Calculated properties

GGA-PBEsol predicts that WTi2Mo2C5 [R3m] has a cell volume (hexagonal axes) of 302.1 Å³, a number of formula units Z of 3 and a volume per atom of 10.07 Å³.
r2SCAN+rVV10 gives Cu2Al2Se3S [C2] a cell volume of 327.8 Å³ and a number of formula units Z of 2.
rev-vdW-DF2 gives erbium monosilicide [Cmcm] a cell volume of 165.4 Å³ and a number of formula units Z of 4.
r²SCAN predicts that Mg4IrAu2 [R-3m] has a cell volume (hexagonal axes, 21 atoms) of 382.4 Å³.